When orthorhombic V2WCr2 (space group #63) is calculated with r²SCAN, the magnetic moment on the tungsten atom is -0.24 Bohr magnetons.
We ran r²SCAN on tetragonal CaRuIrGa2 (space group #129) and found that its magnetic moment on the ruthenium atom is 1.03 Bohr magnetons.